Simulation summary

Calculations on tetragonal CoAl3 (space group P4/mmm, no. 123) with PBEsol yield a K_0 of 113 GPa.